Within HSE, trigonal sodium calcium lanthanum bromide (NaCaLaBr6) in P3, no. 143 (-2.25% (11-20) biaxial strain) is found to have a calculated direct band gap of 4.896 eV.

Within GGA-PBEsol, CaBiO3 in P21/c is found to have a calculated direct band gap of 1.259 eV.

Within HSE, hexagonal InGaO3 is found to have a calculated direct band gap of 3.474 eV. In experiments on InGaO3 (β-Ga2O3 type, C2/m), the band gap is 3.3 eV (approximate).

Within HSE, monoclinic thallium titanium bromide (Tl2TiBr6) in C2/m, no. 12 is found to have a calculated direct band gap of 2.618 eV.

Within DFT-LDA, rhombohedral Al7P2As5 in R3m, no. 160 is found to have a calculated direct band gap of 2.005 eV.

KTlO2 in P63/mmc (on the lattice of KInO2) was studied in HSE, where its calculated direct band gap equals 2.508 eV.

tetragonal cadmium scandium oxide (CdSc2O4) in P-42m, no. 111 was studied in HSE, where its calculated direct band gap equals 4.418 eV.

Within revM11, trigonal BTe in P-3m1, no. 164 is found to have a calculated direct band gap of 7.626 eV and a median energy of optical excitations of 10.05 eV.